According to DFT (r2SCAN), AgInCr4S8 (silver indium chromium sulfide) (F-43m, #216) has a site-averaged Cr spin moment (incl. induced contributions) of 3 μ_B.
According to DFT (r2SCAN), K3OsO4(OH)2 (P21/m, #11) has a site-averaged Os spin moment (incl. induced contributions) of 1 μ_B.
At the r²SCAN+U level, ZrTiMoO6 (zirconium titanium molybdenum oxide) (Pc, #7) shows a site-averaged Mo spin moment (incl. induced contributions) of 2 μ_B.
According to r²SCAN+rVV10, C18H20CuN4O6 (P-1, #2) has a site-averaged Cu spin moment (incl. induced contributions) of 1 μ_B.